Formula & Space group & Method & Result \\
\hline
LaPTe & Pnma & r2SCAN+rVV10 & average QTAIM charge of La 1.67 e; average QTAIM charge of P -0.60 e; average QTAIM charge of Te -1.08 e \\
orthorhombic Sb2Se3 & Pnma & r2SCAN+rVV10 & average QTAIM charge of Sb 1.01 e; average QTAIM charge of Se -0.67 e \\
SrPdAl$_{11}$ & C2/m & r²SCAN & average QTAIM charge of Sr 1.27 e; average QTAIM charge of Pd -2.60 e; average QTAIM charge of Al 0.12 e \\
Er3Fe4Ge4 & Immm & r²SCAN & average QTAIM charge of Er 1.55 e; average QTAIM charge of Fe -0.02 e; average QTAIM charge of Ge -1.14 e \\
Co2PrGe2 & I4/mmm & r²SCAN & average QTAIM charge of Pr 1.56 e; average QTAIM charge of Co -0.23 e; average QTAIM charge of Ge -0.55 e \\
CePdGa$_3$ & Cmcm & r²SCAN & average QTAIM charge of Ce 1.50 e; average QTAIM charge of Pd -0.93 e; average QTAIM charge of Ga -0.19 e \\
Hf$_2$GaAl & P2$_1$/m & r²SCAN & average QTAIM charge of Hf 1.03 e; average QTAIM charge of Ga -1.77 e; average QTAIM charge of Al -0.28 e \\
BaAgB$_9$O$_{15}$ & R3c & r²SCAN & average QTAIM charge of Ag 0.74 e; average QTAIM charge of Ba 1.74 e; average QTAIM charge of B 2.43 e; average QTAIM charge of O -1.62 e \\
CaZr$_2$IrO$_8$ & Cmmm & r²SCAN & average QTAIM charge of Ca 1.61 e; average QTAIM charge of Zr 2.67 e; average QTAIM charge of Ir 2.36 e; average QTAIM charge of O -1.16 e \\
Hf$_2$PtGe$_2$ & C2/m & r²SCAN & average QTAIM charge of Hf 1.57 e; average QTAIM charge of Pt -1.62 e; average QTAIM charge of Ge -0.76 e \\
YAl$_3$N$_4$ & Cm & r²SCAN & average QTAIM charge of Y 1.93 e; average QTAIM charge of Al 2.46 e; average QTAIM charge of N -2.33 e \\
KPdPu2Se4 & Cmcm & r2SCAN+rVV10 & average QTAIM charge of K 0.81 e; average QTAIM charge of Pd -0.11 e; average QTAIM charge of Pu 1.71 e; average QTAIM charge of Se -1.03 e \\